{"compound": "CsRbSnSe2S", "space_group": "C2/m", "method": "r2SCAN+rVV10", "energy above hull [meV/atom]": 0.0, "cohesive energy [eV/atom]": 3.37, "density [g/cm³]": 4.01, "formation energy with spin-orbit coupling [eV/atom]": -1.107}
{"compound": "Ni2ZnSi", "space_group": "#123", "method": "r²SCAN", "resistivity times mean free path along worst axis [×10⁻¹⁶ Ω m²]": 11.8}
{"compound": "Ga3AlSbAs3", "space_group": "#25", "method": "LDA", "formation energy [eV/atom]": -0.27}
{"compound": "MgBeSe2", "space_group": "#122", "method": "derived from a search for surface states (r2SCAN+rVV10)", "remark": "may differ on a face or cut of like energy", "share of the crystal's semilocal gap that the face keeps [%]": 100}
{"compound": "Ni5S", "space_group": "P-1", "system": "on the lattice of Pd5S", "method": "mBEEF", "computed band gap [eV]": 0.00}
{"compound": "ZnInVF6", "space_group": "C2", "method": "r2SCAN+U and HSE06", "strongest infrared line [cm-1]": 501, "strongest infrared line's intensity [km/mol]": 507, "total infrared intensity [km/mol]": 2683, "highest polar longitudinal frequency [cm-1]": 581}
{"compound": "PdCr3S6", "space_group": "R-3", "method": "r²SCAN", "volume [Å³/atom]": 17.6}
{"compound": "RbVS2", "space_group": "#166", "method": "PET-OMat-S (machine-learned potential)", "bulk modulus [GPa]": 52}
{"compound": "PdAuAgIn2", "space_group": "#156", "method": "GGA-PBEsol", "formation energy [eV/atom]": -0.20}
{"compound": "Y2Mn12GaGe11", "space_group": "#183", "method": "r²SCAN", "computed band gap [eV]": 0.00}
{"compound": "CaGaGe", "space_group": "P63/mmc", "system": "electrons", "method": "r2SCAN + SOC", "remark": "The undoped crystal's own electrons and holes change the coefficient by 10 μV/K or more up to 10²¹ per cm³ at 300 K, up to 10²¹ at 600 K and up to 10²¹ at 900 K, and the second set's often at heavier doping and lower temperature too. Those values hang on the overlap, and on giving electrons and holes the same relaxation time. r2SCAN can close a real gap. HSE06 gives these bands no gap", "highest power factor over relaxation time (600 K) [×10¹⁰ W/(m K² s)]": 13, "highest power factor over relaxation time (900 K) [×10¹⁰ W/(m K² s)]": 23}
{"compound": "Li3U3S8", "space_group": "R-3m", "method": "r²SCAN", "net magnetic moment [μB/atom]": 0.36}